Simulation summary

| crystal | symmetry | functional | result |
|---|---|---|---|
| Ru$_3$PdAl$_4$ | Pmmm | r2SCAN meta-GGA | unscreened Drude plasma energy 5.28 eV; minimum Drude plasma frequency over polarization directions 4.83 eV; α$_s$ (opaque sample) 44 %; T$_{vis}$ of a 10 nm film 33 %; ⟨ε$_2$^inter⟩ (800–2500 nm) 22 |
| Ca$_2$AlGe$_2$ | P4/mbm | r2SCAN meta-GGA | unscreened Drude plasma energy 3.60 eV; minimum Drude plasma frequency over polarization directions 3.16 eV; energy of the lowest-lying plasmon 14.02 eV; α$_s$ (opaque sample) 49 %; T$_{vis}$ of a 10 nm film 24 %; spectral width of the hyperbolic regime 0.24 eV |